Simulation summary

At the HISS level, MgYAlPb2 (space group P3m1) shows a conventional cell volume of 135.0 Å³ and a number of atoms in the cell of 5.
According to r2SCAN meta-GGA, Sn2Ta2O7 (space group Fd-3m) has a unit cell volume (88 atoms) of 1201 Å³.
According to DFT (PBEsol), Zr3Ta3C4 (space group P3m1) has a volume of the conventional unit cell of 141.2 Å³ and a number of atoms in the cell of 10.
According to PET-OMat-S (machine-learned potential), CsRbPdGe2 (space group P-6m2) has a unit cell volume (Z = 1) of 227.7 Å³.
At the r2SCAN meta-GGA level, TiCuSi2 (space group I4/mmm) shows a unit cell volume of 219.4 Å³, a number of atoms in the cell of 16 and a volume per atom of 13.71 Å³.
According to PW91, ThCr2Si2-type BaRh2As2 has a unit cell volume of 218.5 Å³ and a number of formula units Z of 2.
At the DFT (PBE) level, L10 AuAg (space group P4/mmm) shows a cell volume of 35.66 Å³, a number of formula units Z of 1 and a volume per atom of 17.83 Å³.
At the r2SCAN meta-GGA level, LiCuS (space group Fddd) shows a volume of the conventional unit cell of 800.6 Å³ and a number of atoms in the cell of 48.
At the SCAN level, K5PS (space group P4/mmm) shows a conventional cell volume of 222.8 Å³ and a number of formula units Z of 1.
According to HSE06 hybrid DFT, SrW2O6 (space group C2/m) has a volume of the unit cell of 251.7 Å³, a number of atoms in the cell of 18 and a volume per atom of 13.99 Å³.
At the DFT (PBEsol) level, Hf2Co (space group I4/mcm) shows a cell volume of 206.9 Å³ and a number of formula units Z of 4.
According to revPBE, TiWAlC (space group P-6m2) has a cell volume (8 atoms) of 109.4 Å³.